GGA-PBEsol gives Mn₂CoZn (No. 99) (remark: doubtful) a volume of the conventional unit cell of 45.50 Å³, a number of formula units Z of 1 and a volume per atom of 11.37 Å³. GGA-PBEsol predicts that MgRuO₄F (No. 12) has a volume of the conventional unit cell of 430.6 Å³ and a number of formula units Z of 4.